DFT-PBEsol predicts that Mn$_{2}$As (P4/nmm, tetragonal) has a maximum spin polarization of the phonon-limited current over all directions of 0.00 %, a magnitude of the mean spin polarization P of the phonon-limited conductivity of 0.00 % and a smallest principal value of the phonon-limited resistivity tensor at room temperature of 130.24 μΩ-cm.